Simulation summary

When the (001) surface plane of orthorhombic CaNiIn2 (space group Cmcm) (3.8 Å slab) is calculated with PBEsol+DMFT, the γ is 12.336 mJ/(mol K²).